Computed values

When coesite (O2Si) is calculated with r2SCAN, the avg. distance from Si to its 4 NNs is 1.615 angstrom.